Simulation summary

Crystal; Space group; Case; Theory; Result
Sn5SSe4; I4/mmm; (110) face, 11.8 Å film; hybrid DFT (HSE06); surface ionisation energy 4.4 eV
Cs2UI4Br2; P-1; -; r2SCAN+U; "n-type DOS effective mass 10 m0; electron effective density of states (Nc) at room temperature 8.5e+20 cm^-3; ΔE to next CB (same spin) 0.25 eV; separation between the spin-up and spin-down conduction band minima 1.07 eV; effective hole mass 3.3 m0; hole density-of-states effective mass 2.1 m0"